crystal & symmetry & theory & result \\
\hline
NbAl₂ & P6/mmm & r2SCAN meta-GGA & unit-cell volume 48.49 Å³; number of formula units Z 1; volume per atom 16.16 Å³ \\
Mg₂ZrTi & P4mm & PET-OMAD-S (machine-learned potential) & unit-cell volume 82.97 Å³; number of formula units Z 1 \\